Computed values

Within r2SCAN meta-GGA, the Ce-Pd-Pb compound CePdPb (space group P-62m, #189) is found to have a number of electrons in occupied 5d states per Ce atom of 2.0, a centre of gravity of the occupied Ce 5d states with respect to the Fermi energy of -2.35 eV, a number of electrons in occupied 4f states per Ce atom of 1.2, a centre of gravity of the occupied Ce 4f states with respect to the Fermi energy of -0.40 eV, a number of electrons in occupied 4d states per Pd atom of 9.2 and a centre of gravity of the occupied Pd 4d states with respect to the Fermi energy of -3.43 eV.